HSE06+SOC run on K2Sn(NH2)6 (R-3), n-type conduction finished: absolute Seebeck coefficient S(T = 600 K) at doping level N = 1e+18 cm⁻³ = -482 μV K⁻¹, absolute Seebeck coefficient S(T = 600 K) at doping level N = 1e+19 cm⁻³ = -287 μV K⁻¹, absolute Seebeck coefficient S(T = 600 K) at doping level N = 1e+20 cm⁻³ = -116 μV K⁻¹
r2SCAN+SOC run on La3Ga5SnO14 (lanthanum gallium tin oxide) (P321), n-type conduction finished: absolute Seebeck coefficient S(T = 600 K) at doping level N = 1e+18 cm⁻³ = -473 μV K⁻¹, absolute Seebeck coefficient S(T = 600 K) at doping level N = 1e+19 cm⁻³ = -278 μV K⁻¹, absolute Seebeck coefficient S(T = 600 K) at doping level N = 1e+20 cm⁻³ = -110 μV K⁻¹
HSE06+SOC run on Cs2ZrCl6 (Fm-3m), holes finished: absolute Seebeck coefficient S(T = 600 K) at doping level N = 1e+18 cm⁻³ = 804 μV K⁻¹, absolute Seebeck coefficient S(T = 600 K) at doping level N = 1e+19 cm⁻³ = 606 μV K⁻¹, absolute Seebeck coefficient S(T = 600 K) at doping level N = 1e+20 cm⁻³ = 407 μV K⁻¹, absolute Seebeck coefficient S(T = 600 K) at doping level N = 1e+21 cm⁻³ = 211 μV K⁻¹
r2SCAN+SOC run on Sr4CaO5 (I4/m), electrons finished: absolute Seebeck coefficient S(T = 600 K) at doping level N = 1e+18 cm⁻³ = -611 μV K⁻¹, absolute Seebeck coefficient S(T = 600 K) at doping level N = 1e+19 cm⁻³ = -414 μV K⁻¹, absolute Seebeck coefficient S(T = 600 K) at doping level N = 1e+20 cm⁻³ = -222 μV K⁻¹, absolute Seebeck coefficient S(T = 600 K) at doping level N = 1e+21 cm⁻³ = -68 μV K⁻¹
HSE06+SOC run on V2O5 (vanadium oxide) (C2/m), n-type conduction finished: absolute Seebeck coefficient S(T = 600 K) at doping level N = 1e+18 cm⁻³ = -731 μV K⁻¹, absolute Seebeck coefficient S(T = 600 K) at doping level N = 1e+19 cm⁻³ = -532 μV K⁻¹, absolute Seebeck coefficient S(T = 600 K) at doping level N = 1e+20 cm⁻³ = -336 μV K⁻¹, absolute Seebeck coefficient S(T = 600 K) at doping level N = 1e+21 cm⁻³ = -151 μV K⁻¹
r2SCAN+SOC run on Ag3P11 (silver phosphide) (Cm), valence-band holes (remark: The undoped crystal's own electrons and holes change the coefficient by 10 μV/K or more up to 10¹⁸ per cm³ at 900 K, and the second set's often at heavier doping and lower temperature too. Those values hang on the gap, and on giving electrons and holes the same relaxation time. r2SCAN usually makes a gap too narrow. HSE06 gives these bands a gap of 1.44 eV) finished: absolute Seebeck coefficient S(T = 600 K) at doping level N = 1e+18 cm⁻³ = 472 μV K⁻¹, absolute Seebeck coefficient S(T = 600 K) at doping level N = 1e+19 cm⁻³ = 278 μV K⁻¹, absolute Seebeck coefficient S(T = 600 K) at doping level N = 1e+20 cm⁻³ = 116 μV K⁻¹, absolute Seebeck coefficient S(T = 600 K) at doping level N = 1e+21 cm⁻³ = 55 μV K⁻¹
r2SCAN+SOC run on M'-YTaO4 (P2/c), valence-band holes finished: absolute Seebeck coefficient S(T = 600 K) at doping level N = 1e+18 cm⁻³ = 732 μV K⁻¹, absolute Seebeck coefficient S(T = 600 K) at doping level N = 1e+19 cm⁻³ = 534 μV K⁻¹, absolute Seebeck coefficient S(T = 600 K) at doping level N = 1e+20 cm⁻³ = 340 μV K⁻¹, absolute Seebeck coefficient S(T = 600 K) at doping level N = 1e+21 cm⁻³ = 173 μV K⁻¹
r2SCAN+SOC run on Y2Ag2Te3Se (Cm), electrons (remark: The undoped crystal's own electrons and holes change the coefficient by 10 μV/K or more up to 10¹⁸ per cm³ at 900 K, and the second set's often at heavier doping and lower temperature too. Those values hang on the gap, and on giving electrons and holes the same relaxation time. r2SCAN usually makes a gap too narrow. HSE06 gives these bands a gap of 1.23 eV) finished: absolute Seebeck coefficient S(T = 600 K) at doping level N = 1e+18 cm⁻³ = -581 μV K⁻¹, absolute Seebeck coefficient S(T = 600 K) at doping level N = 1e+19 cm⁻³ = -384 μV K⁻¹, absolute Seebeck coefficient S(T = 600 K) at doping level N = 1e+20 cm⁻³ = -194 μV K⁻¹, absolute Seebeck coefficient S(T = 600 K) at doping level N = 1e+21 cm⁻³ = -79 μV K⁻¹
HSE06+SOC run on WOCl4 (I4), valence-band holes (remark: The holes are so heavy that they may hop rather than move in bands, which the calculation assumes) finished: absolute Seebeck coefficient S(T = 600 K) at doping level N = 1e+18 cm⁻³ = 844 μV K⁻¹, absolute Seebeck coefficient S(T = 600 K) at doping level N = 1e+19 cm⁻³ = 646 μV K⁻¹, absolute Seebeck coefficient S(T = 600 K) at doping level N = 1e+20 cm⁻³ = 447 μV K⁻¹, absolute Seebeck coefficient S(T = 600 K) at doping level N = 1e+21 cm⁻³ = 248 μV K⁻¹
r2SCAN+SOC run on K2HgO2 (potassium mercury oxide) (I4/mmm), n-type conduction finished: absolute Seebeck coefficient S(T = 600 K) at doping level N = 1e+18 cm⁻³ = -698 μV K⁻¹, absolute Seebeck coefficient S(T = 600 K) at doping level N = 1e+19 cm⁻³ = -500 μV K⁻¹, absolute Seebeck coefficient S(T = 600 K) at doping level N = 1e+20 cm⁻³ = -302 μV K⁻¹, absolute Seebeck coefficient S(T = 600 K) at doping level N = 1e+21 cm⁻³ = -110 μV K⁻¹
HSE06+SOC run on CaCuScTe2Se (Cmcm), valence-band holes finished: absolute Seebeck coefficient S(T = 600 K) at doping level N = 1e+18 cm⁻³ = 505 μV K⁻¹, absolute Seebeck coefficient S(T = 600 K) at doping level N = 1e+19 cm⁻³ = 314 μV K⁻¹, absolute Seebeck coefficient S(T = 600 K) at doping level N = 1e+20 cm⁻³ = 159 μV K⁻¹, absolute Seebeck coefficient S(T = 600 K) at doping level N = 1e+21 cm⁻³ = 52 μV K⁻¹
r2SCAN+SOC run on Er2O2(CN2) (P-3m1), valence-band holes finished: absolute Seebeck coefficient S(T = 600 K) at doping level N = 1e+18 cm⁻³ = 794 μV K⁻¹, absolute Seebeck coefficient S(T = 600 K) at doping level N = 1e+19 cm⁻³ = 596 μV K⁻¹, absolute Seebeck coefficient S(T = 600 K) at doping level N = 1e+20 cm⁻³ = 398 μV K⁻¹, absolute Seebeck coefficient S(T = 600 K) at doping level N = 1e+21 cm⁻³ = 203 μV K⁻¹
HSE06+SOC run on CaBiGaB2O7 (Cmm2), n-type conduction finished: absolute Seebeck coefficient S(T = 600 K) at doping level N = 1e+18 cm⁻³ = -692 μV K⁻¹, absolute Seebeck coefficient S(T = 600 K) at doping level N = 1e+19 cm⁻³ = -494 μV K⁻¹, absolute Seebeck coefficient S(T = 600 K) at doping level N = 1e+20 cm⁻³ = -299 μV K⁻¹, absolute Seebeck coefficient S(T = 600 K) at doping level N = 1e+21 cm⁻³ = -122 μV K⁻¹
HSE06+SOC run on Ba2GeSe4 (P21/m), valence-band holes finished: absolute Seebeck coefficient S(T = 600 K) at doping level N = 1e+18 cm⁻³ = 592 μV K⁻¹, absolute Seebeck coefficient S(T = 600 K) at doping level N = 1e+19 cm⁻³ = 394 μV K⁻¹, absolute Seebeck coefficient S(T = 600 K) at doping level N = 1e+20 cm⁻³ = 206 μV K⁻¹, absolute Seebeck coefficient S(T = 600 K) at doping level N = 1e+21 cm⁻³ = 61 μV K⁻¹
r2SCAN+SOC run on Ca2HfS4 (Cmmm), holes finished: absolute Seebeck coefficient S(T = 600 K) at doping level N = 1e+18 cm⁻³ = 662 μV K⁻¹, absolute Seebeck coefficient S(T = 600 K) at doping level N = 1e+19 cm⁻³ = 465 μV K⁻¹, absolute Seebeck coefficient S(T = 600 K) at doping level N = 1e+20 cm⁻³ = 285 μV K⁻¹, absolute Seebeck coefficient S(T = 600 K) at doping level N = 1e+21 cm⁻³ = 148 μV K⁻¹
r2SCAN+SOC run on Zn2Sn2AsP3 (C2), n-type conduction finished: absolute Seebeck coefficient S(T = 600 K) at doping level N = 1e+18 cm⁻³ = -315 μV K⁻¹, absolute Seebeck coefficient S(T = 600 K) at doping level N = 1e+19 cm⁻³ = -185 μV K⁻¹, absolute Seebeck coefficient S(T = 600 K) at doping level N = 1e+20 cm⁻³ = -158 μV K⁻¹
HSE06+SOC run on NaHg2O2I (P6222), valence-band holes finished: absolute Seebeck coefficient S(T = 600 K) at doping level N = 1e+18 cm⁻³ = 700 μV K⁻¹, absolute Seebeck coefficient S(T = 600 K) at doping level N = 1e+19 cm⁻³ = 501 μV K⁻¹, absolute Seebeck coefficient S(T = 600 K) at doping level N = 1e+20 cm⁻³ = 304 μV K⁻¹, absolute Seebeck coefficient S(T = 600 K) at doping level N = 1e+21 cm⁻³ = 117 μV K⁻¹
HSE06+SOC run on BaSrGa4O8 (barium strontium gallium oxide) (Imm2), valence-band holes finished: absolute Seebeck coefficient S(T = 600 K) at doping level N = 1e+18 cm⁻³ = 827 μV K⁻¹, absolute Seebeck coefficient S(T = 600 K) at doping level N = 1e+19 cm⁻³ = 629 μV K⁻¹, absolute Seebeck coefficient S(T = 600 K) at doping level N = 1e+20 cm⁻³ = 431 μV K⁻¹, absolute Seebeck coefficient S(T = 600 K) at doping level N = 1e+21 cm⁻³ = 239 μV K⁻¹
HSE06+SOC run on AgBiS2 (silver bismuth sulfide) (R-3m), n-type conduction finished: absolute Seebeck coefficient S(T = 600 K) at doping level N = 1e+18 cm⁻³ = -501 μV K⁻¹, absolute Seebeck coefficient S(T = 600 K) at doping level N = 1e+19 cm⁻³ = -334 μV K⁻¹, absolute Seebeck coefficient S(T = 600 K) at doping level N = 1e+20 cm⁻³ = -146 μV K⁻¹, absolute Seebeck coefficient S(T = 600 K) at doping level N = 1e+21 cm⁻³ = -54 μV K⁻¹
r2SCAN+SOC run on ordered Cd0.5Zn0.5Se (I-42d), n-type conduction finished: absolute Seebeck coefficient S(T = 600 K) at doping level N = 1e+18 cm⁻³ = -308 μV K⁻¹, absolute Seebeck coefficient S(T = 600 K) at doping level N = 1e+19 cm⁻³ = -135 μV K⁻¹, absolute Seebeck coefficient S(T = 600 K) at doping level N = 1e+20 cm⁻³ = -42 μV K⁻¹
r2SCAN+SOC run on Rb2Pt3S4 (rubidium platinum sulfide) (Fmmm), n-type conduction finished: absolute Seebeck coefficient S(T = 600 K) at doping level N = 1e+18 cm⁻³ = -703 μV K⁻¹, absolute Seebeck coefficient S(T = 600 K) at doping level N = 1e+19 cm⁻³ = -505 μV K⁻¹, absolute Seebeck coefficient S(T = 600 K) at doping level N = 1e+20 cm⁻³ = -310 μV K⁻¹, absolute Seebeck coefficient S(T = 600 K) at doping level N = 1e+21 cm⁻³ = -127 μV K⁻¹
r2SCAN+SOC run on HfSeS (P3m1), electrons (remark: The undoped crystal's own electrons and holes change the coefficient by 10 μV/K or more up to 10¹⁸ per cm³ at 900 K, and the second set's often at heavier doping and lower temperature too. Those values hang on the gap, and on giving electrons and holes the same relaxation time. r2SCAN usually makes a gap too narrow. HSE06 gives these bands a gap of 1.28 eV) finished: absolute Seebeck coefficient S(T = 600 K) at doping level N = 1e+18 cm⁻³ = -700 μV K⁻¹, absolute Seebeck coefficient S(T = 600 K) at doping level N = 1e+19 cm⁻³ = -503 μV K⁻¹, absolute Seebeck coefficient S(T = 600 K) at doping level N = 1e+20 cm⁻³ = -308 μV K⁻¹, absolute Seebeck coefficient S(T = 600 K) at doping level N = 1e+21 cm⁻³ = -134 μV K⁻¹
r2SCAN+SOC run on MgSeO3 (Pnma), electrons finished: absolute Seebeck coefficient S(T = 600 K) at doping level N = 1e+18 cm⁻³ = -709 μV K⁻¹, absolute Seebeck coefficient S(T = 600 K) at doping level N = 1e+19 cm⁻³ = -511 μV K⁻¹, absolute Seebeck coefficient S(T = 600 K) at doping level N = 1e+20 cm⁻³ = -314 μV K⁻¹, absolute Seebeck coefficient S(T = 600 K) at doping level N = 1e+21 cm⁻³ = -129 μV K⁻¹
r2SCAN+SOC run on Ba2LaTaO6 (barium lanthanum tantalum oxide) (P21/c), n-type conduction finished: absolute Seebeck coefficient S(T = 600 K) at doping level N = 1e+18 cm⁻³ = -686 μV K⁻¹, absolute Seebeck coefficient S(T = 600 K) at doping level N = 1e+19 cm⁻³ = -488 μV K⁻¹, absolute Seebeck coefficient S(T = 600 K) at doping level N = 1e+20 cm⁻³ = -294 μV K⁻¹, absolute Seebeck coefficient S(T = 600 K) at doping level N = 1e+21 cm⁻³ = -131 μV K⁻¹
r2SCAN+SOC run on Ba3Sc2O6 (I4/mmm), holes finished: absolute Seebeck coefficient S(T = 600 K) at doping level N = 1e+18 cm⁻³ = 692 μV K⁻¹, absolute Seebeck coefficient S(T = 600 K) at doping level N = 1e+19 cm⁻³ = 494 μV K⁻¹, absolute Seebeck coefficient S(T = 600 K) at doping level N = 1e+20 cm⁻³ = 300 μV K⁻¹, absolute Seebeck coefficient S(T = 600 K) at doping level N = 1e+21 cm⁻³ = 134 μV K⁻¹
HSE06+SOC run on NASICON-type SrZr4(PO4)6, valence-band holes (remark: The holes are so heavy that they may hop rather than move in bands, which the calculation assumes) finished: absolute Seebeck coefficient S(T = 600 K) at doping level N = 1e+18 cm⁻³ = 815 μV K⁻¹, absolute Seebeck coefficient S(T = 600 K) at doping level N = 1e+19 cm⁻³ = 617 μV K⁻¹, absolute Seebeck coefficient S(T = 600 K) at doping level N = 1e+20 cm⁻³ = 418 μV K⁻¹, absolute Seebeck coefficient S(T = 600 K) at doping level N = 1e+21 cm⁻³ = 218 μV K⁻¹
r2SCAN+SOC run on YCuOSe (P4/nmm), n-type conduction finished: absolute Seebeck coefficient S(T = 600 K) at doping level N = 1e+18 cm⁻³ = -431 μV K⁻¹, absolute Seebeck coefficient S(T = 600 K) at doping level N = 1e+19 cm⁻³ = -239 μV K⁻¹, absolute Seebeck coefficient S(T = 600 K) at doping level N = 1e+20 cm⁻³ = -93 μV K⁻¹
HSE06+SOC run on Sr2Cu2S3 (C2/m), holes finished: absolute Seebeck coefficient S(T = 600 K) at doping level N = 1e+18 cm⁻³ = 663 μV K⁻¹, absolute Seebeck coefficient S(T = 600 K) at doping level N = 1e+19 cm⁻³ = 466 μV K⁻¹, absolute Seebeck coefficient S(T = 600 K) at doping level N = 1e+20 cm⁻³ = 282 μV K⁻¹, absolute Seebeck coefficient S(T = 600 K) at doping level N = 1e+21 cm⁻³ = 131 μV K⁻¹
HSE06+SOC run on BiCuOSe (P4/nmm), valence-band holes finished: absolute Seebeck coefficient S(T = 600 K) at doping level N = 1e+18 cm⁻³ = 709 μV K⁻¹, absolute Seebeck coefficient S(T = 600 K) at doping level N = 1e+19 cm⁻³ = 543 μV K⁻¹, absolute Seebeck coefficient S(T = 600 K) at doping level N = 1e+20 cm⁻³ = 346 μV K⁻¹, absolute Seebeck coefficient S(T = 600 K) at doping level N = 1e+21 cm⁻³ = 157 μV K⁻¹
r2SCAN+SOC run on andalusite-type Al2GeO5, valence-band holes finished: absolute Seebeck coefficient S(T = 600 K) at doping level N = 1e+18 cm⁻³ = 751 μV K⁻¹, absolute Seebeck coefficient S(T = 600 K) at doping level N = 1e+19 cm⁻³ = 552 μV K⁻¹, absolute Seebeck coefficient S(T = 600 K) at doping level N = 1e+20 cm⁻³ = 355 μV K⁻¹, absolute Seebeck coefficient S(T = 600 K) at doping level N = 1e+21 cm⁻³ = 165 μV K⁻¹
HSE06+SOC run on La3Si3Cl2 (C2/m), valence-band holes finished: absolute Seebeck coefficient S(T = 600 K) at doping level N = 1e+18 cm⁻³ = -12 μV K⁻¹, absolute Seebeck coefficient S(T = 600 K) at doping level N = 1e+19 cm⁻³ = -12 μV K⁻¹, absolute Seebeck coefficient S(T = 600 K) at doping level N = 1e+20 cm⁻³ = -12 μV K⁻¹, absolute Seebeck coefficient S(T = 600 K) at doping level N = 1e+21 cm⁻³ = -23 μV K⁻¹
HSE06+SOC run on GaAl2P3 (gallium aluminum phosphide) (Cc), valence-band holes finished: absolute Seebeck coefficient S(T = 600 K) at doping level N = 1e+18 cm⁻³ = 663 μV K⁻¹, absolute Seebeck coefficient S(T = 600 K) at doping level N = 1e+19 cm⁻³ = 465 μV K⁻¹, absolute Seebeck coefficient S(T = 600 K) at doping level N = 1e+20 cm⁻³ = 271 μV K⁻¹, absolute Seebeck coefficient S(T = 600 K) at doping level N = 1e+21 cm⁻³ = 102 μV K⁻¹